Simulation summary

NbCu2KSe4 [Ama2, No. 40], Se monovacancy, site 4b, x/a = 0.25, y/b = 0.29, z/c = 0.49 by r2SCAN+rVV10 with HSE06 band edges (remark: further charges may be stable) -> number of unpaired electrons (q = +1) 1, number of unpaired electrons (q = 0) 0.00, number of unpaired electrons (q = -1) 1
Ta6Nb3Pt [P21/m] by r²SCAN -> number of electrons in occupied 5d states per Ta atom 4.0, Ta 5d-band center vs. E_F (occupied states) -1.86 eV, number of electrons in occupied 4d states per Nb atom 4.3, Nb 4d-band center vs. E_F (occupied states) -1.78 eV, number of electrons in occupied 5d states per Pt atom 8.7, Pt 5d-band center vs. E_F (occupied states) -4.36 eV
strontium fluorapatite (Sr5P3O12F) by r²SCAN -> maximum polar LO phonon wavenumber 1106 cm⁻¹
Al2CoTi6 [P-62m, No. 189] by r²SCAN -> Ti–Co nearest-neighbor distance 2.42 Å, Ti–Al nearest-neighbor distance 2.75 Å